DFT results

r2SCAN+U run on Li3MnO4 (Pmn21) finished: Pugh's ductility index (B/G) = 2.01, longitudinal wave speed c_L = 6.46 km s⁻¹, v_t = 3.54 km s⁻¹, Debye velocity = 3.94 km s⁻¹, Debye temperature θ_D = 539 K, κ_L,min = 1.6 W m-1 K-1
r2SCAN+U run on PtCrTaO6 (P42nm) finished: Pugh's ductility index (B/G) = 2.43, longitudinal wave speed c_L = 6.54 km s⁻¹, v_t = 3.37 km s⁻¹, Debye velocity = 3.77 km s⁻¹, Debye temperature θ_D = 507 K, κ_L,min = 1.5 W m-1 K-1
r2SCAN+rVV10 run on SnS (P212121) finished: Pugh's ductility index (B/G) = 1.91, longitudinal wave speed c_L = 2.83 km s⁻¹, v_t = 1.57 km s⁻¹, Debye velocity = 1.75 km s⁻¹, Debye temperature θ_D = 177 K, κ_L,min = 0.38 W m-1 K-1; vs observed: SnS (Pnma): longitudinal speed of sound 3715 m/s (ultrasonic pulse echo), transverse speed of sound 1701 m/s (ultrasonic pulse echo), Debye temperature 190 K (effective lattice temperature seen by Sn, high-temperature region, 119Sn Mössbauer recoil-free fraction)
r2SCAN+rVV10 run on C6H14O2S2 (P-1) finished: Pugh's ductility index (B/G) = 2.15, longitudinal wave speed c_L = 3.88 km s⁻¹, v_t = 2.08 km s⁻¹, Debye velocity = 2.32 km s⁻¹, Debye temperature θ_D = 334 K, κ_L,min = 1.0 W m-1 K-1
DFT (r2SCAN) run on V6Cr5Fe (Immm) (remark: metallic, and in good metals electrons carry most of the heat) finished: Pugh's ductility index (B/G) = 2.08, longitudinal wave speed c_L = 5.59 km s⁻¹, v_t = 3.03 km s⁻¹, Debye velocity = 3.38 km s⁻¹, Debye temperature θ_D = 432 K, κ_L,min = 1.2 W m-1 K-1
DFT (r2SCAN) run on SrMg2IrGa (P4/mmm) (remark: metallic, and in good metals electrons carry most of the heat) finished: Pugh's ductility index (B/G) = 2.48, longitudinal wave speed c_L = 4.24 km s⁻¹, v_t = 2.17 km s⁻¹, Debye velocity = 2.43 km s⁻¹, Debye temperature θ_D = 250 K, κ_L,min = 0.57 W m-1 K-1
DFT (r2SCAN) run on Y6PtAs2Se3 (C2/m) (remark: metallic, and in good metals electrons carry most of the heat) finished: Pugh's ductility index (B/G) = 1.72, longitudinal wave speed c_L = 4.64 km s⁻¹, v_t = 2.65 km s⁻¹, Debye velocity = 2.95 km s⁻¹, Debye temperature θ_D = 302 K, κ_L,min = 0.66 W m-1 K-1
DFT (r2SCAN) run on BaSr2Al5 (P63/mmc) (remark: metallic, and in good metals electrons carry most of the heat) finished: Pugh's ductility index (B/G) = 1.39, longitudinal wave speed c_L = 4.87 km s⁻¹, v_t = 2.95 km s⁻¹, Debye velocity = 3.26 km s⁻¹, Debye temperature θ_D = 323 K, κ_L,min = 0.66 W m-1 K-1